Computed values

Experimentally, GdCo3 (R-3m) has a saturation moment per atom of 0.55 μB. r2SCAN meta-GGA predicts that GdCo3 in R-3m has a saturation magnetisation μ_0M_s of 0.62 T and a spin polarization at EF of 56 %. r2SCAN meta-GGA gives NiRhPd6 in P4/mmm a saturation magnetisation μ_0M_s of 0.46 T and a spin polarization at EF of -73 %. r2SCAN meta-GGA predicts that Ca7MgZn2 in I4/mmm has a saturation magnetisation μ_0M_s of 0.089 T and a spin polarization at EF of -9 %. r2SCAN+U+rVV10 gives Cl6Cs2LiTi in Immm a saturation magnetisation μ_0M_s of 0.045 T. r2SCAN+U predicts that Al7Bi4CrO18 in P2 has a saturation magnetisation μ_0M_s of 0.096 T. r2SCAN meta-GGA predicts that AuBa5Pd in C2/c has a saturation magnetisation μ_0M_s of 0.024 T and a spin polarization at EF of -1 %. r2SCAN meta-GGA gives Fe2Pd8Sb in C2/m a saturation magnetisation μ_0M_s of 0.57 T and a spin polarization at EF of -42 %.